Q: What does optB88-vdW give for SnMoS4 (R3m)?
A: The E_f is -0.50 eV/atom.

Task: estimate the r2SCAN+rVV10 result for Sn-119 Mossbauer data on SnYTlBr₆ (No. 163).
Answer: isomeric shift of Sn referred to CaSnO₃ or SnO₂ 4.23 mm/s, tin quadrupole splitting Δ -0.07 mm/s, main component Vzz of the EFG tensor at Sn 0.80 ×10²¹ V/m² and (Vxx − Vyy)/Vzz at the Sn site 0.00

Task: estimate the r2SCAN meta-GGA result for WSb2 (I4/mcm).
Answer: unit-cell parameter a 6.609 Å, length of lattice vector c 5.759 Å, mass density 11.28 g cm⁻³ and average nearest-neighbor distance ⟨dNN⟩ 2.882 Å

Q: What does r2SCAN meta-GGA give for Ga₈Cu₂Pd (No. 12)?
A: The real part of the dielectric constant at a wavelength of 633 nm is -28 and the imaginary permittivity ε″ at 633 nm is 29.

Task: estimate the r2SCAN meta-GGA result for IrCo₂B (No. 63).
Answer: maximum local magnetic moment 1.57 Bohr magnetons, saturation magnetisation μ_0M_s 0.97 T, abs((N_↑ − N_↓)/(N_↑ + N_↓)) at EF 48 % and E(lowest non-FM order) − E(FM) 86 meV per magnetic atom

Task: estimate the r2SCAN meta-GGA result for CoAl on BP(001).
Answer: energy per unit interface area 1.54 J m⁻²

Q: What does r2SCAN meta-GGA give for ScLaNa₂Te₄ (No. 10)?
A: The E_f is -1.52 eV/atom.

Task: estimate the r2SCAN meta-GGA result for BeCd2O3 (Imm2) (-0.8% biaxial strain in the (001) plane).
Answer: min. optical phonon freq. at Γ (imag. as negative) 63.17 1/cm